Simulation summary

crystal & symmetry & theory & result \\
\hline
Cu$_2$PbTe$_3$ & Imm2, no. 44 & rev-vdW-DF2 & unit cell volume (12 atoms) 373.6 Å³; volume per atom 31.13 Å³ \\
Sc$_3$CoC$_4$ & Immm, no. 71 & DFT-r2SCAN & unit cell volume 176.3 Å³; number of atoms in the cell 16 \\
Ta$_2$MoN$_3$ & P$\bar{6}$, no. 174 & DFT-PBE & unit cell volume (6 atoms) 68.24 Å³; volume per atom 11.37 Å³ \\
HfTi$_5$C$_3$ & C2/m, no. 12 & DFT-r2SCAN & unit cell volume 493.2 Å³; number of atoms in the cell 36 \\
Li3Lu2ScTe6 & P-31m & DFT-r2SCAN & unit cell volume (12 atoms) 326.2 Å³ \\
AgBa2ReO6 & Fm-3m & MACE-MPA-0+D3(BJ) (machine-learned potential) & unit cell volume (Z = 4) 611.8 Å³; volume per atom 15.30 Å³ \\
NaSr$_2$Pb$_2$B$_3$N$_6$ & Fmmm, no. 69 & DFT-HSE06 & unit cell volume (56 atoms) 862.7 Å³ \\
ordered PbSe$_{0.5}$Te$_{0.5}$ & P4mm, no. 99 & DFT-r2SCAN & unit cell volume 130.8 Å³; number of atoms in the cell 4 \\
Y3AgSnS7 & P63 & DFT-r2SCAN & unit cell volume 519.4 Å³; number of atoms in the cell 24; volume per atom 21.64 Å³ \\
TiBr3 & R-3 & PBE+D3(BJ) & unit cell volume (hexagonal axes) 638.2 Å³; number of atoms in the cell 24 \\
K$_2$TlVF$_6$ & Fm$\bar{3}$m, no. 225 & MACE-MPA-0 (machine-learned potential) & unit cell volume 780.5 Å³; number of atoms in the cell 40 \\
LiSrYMg$_3$N$_4$ & P3m1, no. 156 & DFT-r2SCAN & unit cell volume (Z = 1) 131.9 Å³ \\
half-Heusler MnPtSb & - & PET-OMat-S (machine-learned potential) & unit cell volume (Z = 4) 241.7 Å³ \\
HfMg$_5$ & P2/m, no. 10 & DFT-HSE06 & unit cell volume 132.6 Å³; number of formula units Z 1 \\
AlB2-type titanium diboride & P6/mmm, no. 191 & DFT-r2SCAN & unit cell volume (Z = 1) 25.53 Å³ \\
Cs$_4$TaSbCl$_{12}$ & P4/mmm, no. 123 & r2SCAN+rVV10 & unit cell volume (Z = 1) 551.7 Å³ \\
GaInPAs & Pmm2, no. 25 & PET-OMat-S (machine-learned potential) & unit cell volume 100.3 Å³; number of formula units Z 1 \\
Sc$_3$Rh$_4$Zn & R$\bar{3}$m, no. 166 & PET-OMat-S (machine-learned potential) & unit cell volume (hexagonal axes) 384.0 Å³; number of formula units Z 3 \\
LiV2O2F3 & Cc & PBE+U & unit cell volume 366.4 Å³; number of atoms in the cell 32 \\
WO$_2$ (tungsten dioxide) & P6$_3$/mmc, no. 194 & r2SCAN+rVV10 & unit cell volume (Z = 2) 67.98 Å³; volume per atom 11.33 Å³ \\
NiAlO$_3$ & R$\bar{3}$, no. 148 & PET-OMat-S (machine-learned potential) & unit cell volume (hexagonal axes) 279.2 Å³; number of atoms in the cell 30 \\
VCrMn$_2$ & P4/mmm, no. 123 & DFT-r2SCAN & unit cell volume 55.36 Å³; number of atoms in the cell 4; volume per atom 13.84 Å³ \\
CaTiGe2O7 & C2 & DFT-r2SCAN & unit cell volume (22 atoms) 272.4 Å³; volume per atom 12.38 Å³ \\
BaMg$_2$In$_2$ & I4/mmm, no. 139 & DFT-r2SCAN & unit cell volume (Z = 2) 299.0 Å³; volume per atom 29.90 Å³ \\
Li$_2$B$_4$O$_7$ (lithium tetraborate) & I4$_1$cd, no. 110 & optB88-vdW & unit cell volume 930.8 Å³; number of formula units Z 8; volume per atom 8.950 Å³ \\
MgSc2Ni & P4/mmm & DFT-r2SCAN & unit cell volume (Z = 1) 78.81 Å³; volume per atom 19.70 Å³ \\
B2 ScIr & - & OFR2 & unit cell volume 32.77 Å³; number of formula units Z 1 \\
SnTiS$_4$ & P$\bar{4}$m2, no. 115 & DFT-PBEsol & unit cell volume (Z = 1) 118.0 Å³ \\
C14 SrMg$_2$ & P6$_3$/mmc, no. 194 & DFT-PBE & unit cell volume 376.2 Å³; number of atoms in the cell 12; volume per atom 31.35 Å³ \\
D019 WIr3 & P63/mmc & MACE-MPA-0 (machine-learned potential) & unit cell volume (8 atoms) 117.3 Å³; volume per atom 14.67 Å³ \\
In$_2$Al$_3$As$_5$ & R$\bar{3}$m, no. 166 & DFT-PBEsol & unit cell volume (hexagonal axes) 596.6 Å³; number of formula units Z 3 \\
CuAu-ordered In$_{0.5}$Ga$_{0.5}$P & - & DFT (LDA) & unit cell volume (4 atoms) 88.82 Å³ \\